orthorhombic Cs$_{2}$P$_{2}$SO$_{5}$ in Imm2, no. 44; HISS; calculated min. direct gap 6.296 eV
SrPdCuSn2 in I-4m2; DFT-r2SCAN; ε″ (interband, 3 eV) 9.8; ε″ (interband, 5 eV) 6.3
Y12MnCo4Pb in Immm, (100) surface; DFT-r2SCAN; electron work function 2.96 eV
orthorhombic Na$_{2}$PtAs$_{2}$ in Cmcm, no. 63; r²SCAN+rVV10; crystal density 6.04 g/cm3; energy relative to the most stable decomposition products 244 meV/atom; cohesive energy E$_{c}$ 3.28 eV per atom; D(E$_{F}$) 0.42 per eV per atom
Pt2DyGe2 in P4/nmm; DFT-r2SCAN; shortest Pt–Ge bond length 2.41 angstrom; shortest Dy–Ge bond length 3.24 angstrom
Li2ScNpS4 in P2/m; DFT-HSE06; calculated lowest direct bandgap 0.85 eV
monoclinic BiMnS$_{2}$Br in C2/m, no. 12; r²SCAN and PBEsol+U; high-frequency relative permittivity 8.46; ionic dielectric constant 21.7; RI 2.91; double refraction 0.427; R (below E$_{g}$) 0.239; α$_{el}$ 20.2 Å³ per formula unit
TmCd3 in Cmcm, (001) surface, ending in TmCd3 over TmCd3; DFT-r2SCAN; scalar surface stress ½ Tr f (positive if tensile) 2.0 N/m
five-layer Aurivillius Sr$_{2}$Bi$_{4}$Ti$_{5}$O$_{18}$ in Aea2, no. 41; r²SCAN+rVV10; calculated E$_{g}$ 2.57 eV
Ba6PS4 in Cmcm; r²SCAN+rVV10; electron population outside the atomic regions per formula unit 0.12
tetragonal TaW$_{7}$ in P4/mmm, no. 123; DFT-r2SCAN; resistivity ρ$_{a}$ at T = 300 K 5.4 μΩ-cm; electrical resistivity along the c axis at 300 K 5.5 μΩ-cm
BiOF(001)/SnTe(110) junction; r²SCAN+rVV10; work of separation 0.33 J m-2; shortest interfacial contact distance 2.76 angstrom; potential step due to the interface dipole -0.16 eV
Ca5Zn4 in C2/m; DFT-r2SCAN; ε″ (interband, 3 eV) 2.9; ε″ (interband, 5 eV) 2.9
tetragonal ScZrFeNi in P4mm, no. 99; DFT-r2SCAN; ε″ (interband, 0.5 eV) 38; ε″ (interband, 0.75 eV) 35; ε″ (interband, 1 eV) 29; ε″ (interband, 1.25 eV) 28; ε″ (interband, 1.5 eV) 23; ε″ (interband, 2 eV) 16
orthorhombic bismuth orthovanadate in Pnna, no. 52; DFT-r2SCAN; energy spacing of the two uppermost valence bands 0.02 eV
orthorhombic Zn$_{2}$CdSe$_{3}$ in I2$_{1}$2$_{1}$2$_{1}$, no. 24; DFT-PBEsol; E$_{form}$ -0.50 eV per atom
orthorhombic SrCa$_{2}$Al$_{4}$ in Immm, no. 71; DFT-r2SCAN; ε″ (interband, 0.5 eV) 20; ε″ (interband, 0.75 eV) 14; ε″ (interband, 1 eV) 16; ε″ (interband, 1.25 eV) 18; ε″ (interband, 1.5 eV) 21; ε″ (interband, 2 eV) 17
tetragonal Pb$_{5}$SSe$_{3}$Te in I4mm, no. 107, -1.5% uniaxial strain along [001]; DFT-HSE06; cell parameter a 4.398 angstrom; c-axis lattice parameter 30.95 angstrom; crystal density 7.948 g/cm3; average nearest-neighbor distance 2.969 angstrom; minimum first-shell distance around Te 3.125 angstrom; maximum first-shell Te–neighbour separation r$_{max}$ 3.279 angstrom
PdS$_{2}$(001) grown on Sr$_{2}$Ge(001); r²SCAN+rVV10 with HSE06 band edges; hole barrier from PdS$_{2}$ into Sr$_{2}$Ge -0.338 eV; electron barrier from Sr$_{2}$Ge into PdS$_{2}$ -0.215 eV
monoclinic Na$_{5}$TcO$_{6}$ in C2/m, no. 12; DFT-r2SCAN; average QTAIM atomic volume of Na 7.9 Å3; average QTAIM atomic volume of Tc 8.5 Å3; average QTAIM atomic volume of O 15.5 Å3
tetragonal Ba$_{5}$Ag$_{2}$In in I4/mcm, no. 140; DFT-r2SCAN; electron population outside the atomic regions per formula unit 0.06
Cr8P5 in Amm2; DFT-r2SCAN; E$_{form}$ -0.44 eV per atom
monoclinic Y$_{3}$Sc$_{3}$In$_{2}$N$_{8}$ in Pm, no. 6, neutral Sc self-interstitial (Sc$_{\mathrm{i}}$), 32-atom cell; DFT-HSE06; calculated largest gap near E$_{F}$ 1.408 eV; calculated energy gap between occupied and unoccupied states 0.000 eV
trigonal Sn$_{2}$As$_{2}$Te$_{5}$ in P-3m1, no. 164, Bi on the Te site (Bi$_{\mathrm{Te}}$) (next to 3 As), 1 in 20; r²SCAN+rVV10; cell parameter a 4.221 angstrom; c-axis lattice parameter 17.19 angstrom; mean dopant–neighbour distance over the 3 closest atoms 2.894 angstrom; per-atom volume change ΔV/V$_{0}$ -0.728 %
beta-strontium carbodiimide, at 6 GPa; TPSS; m$_{e}$* 0.58 m₀
rhombohedral MnFe$_{3}$Sn$_{2}$(PO$_{4}$)$_{6}$ in R3, no. 146; DFT-HSE06; calculated E$_{g}$ 1.24 eV
monoclinic palladium(II) diphosphate in C2/m, no. 12; DFT-r2SCAN; energy spacing of the two uppermost valence bands 0.10 eV
carborundum, interstitial Ge diffusion, 3C, q=0; RPA+ on r²SCAN's orbitals (remark: r2SCAN's gap at that k-point is only 0.19 eV in one structure, and the RPA is unsure at small gaps; r2SCAN's own value at that k-point differs by 0.56 eV from that with the cell's usual sampling, so the defect's levels disperse or its state differs; this method missed its lab check); activation energy for 3D migration 1.87 eV
rhombohedral Hf$_{8}$SiC$_{3}$ in R-3m, no. 166; DFT-PBEsol; E$_{form}$ -0.51 eV per atom
Mg2PN3 in Cmc21, Si on N's site, site 8b at 0.14 0.2 0.55; DD-RSH-CAM (remark: further charges may be stable); transition level ε(0/-) measured from the VBM 3.11 eV; transition level ε(0/-) measured down from the CBM 2.91 eV
trigonal Ca$_{2}$Ni$_{3}$CuSiGe in P3m1, no. 156; DFT-PBEsol; V/N 17.0 Å³ per atom
tetragonal LaMgZn$_{2}$In in I-4m2, no. 119; DFT-r2SCAN; plasma frequency along the a axis 4.5 eV; plasma energy along the c axis 4.6 eV